Computed values

When Cr4SiSe8 in F-43m is calculated with r2SCAN+U, the r2SCAN+U full-QHA orientation-averaged linear expansion coefficient α$_L$(300 K) is 11.7 10⁻⁶/K and the fraction of the positive contribution to thermal expansion canceled by modes with negative Grüneisen parameters at 300 K (r2SCAN+U) is 0.00 %.
We ran HSE on Mn on W's site in YWN3 in P21/m and found that its (+1/0) charge transition level above the VBM is 0.03 eV, its (+1/0) charge transition level below the CBM is 2.36 eV, its (0/−1) charge transition level above the VBM is 0.76 eV, its (0/−1) charge transition level below the CBM is 1.62 eV, its (−1/−2) charge transition level above the VBM is 1.31 eV and its (−1/−2) charge transition level below the CBM is 1.07 eV.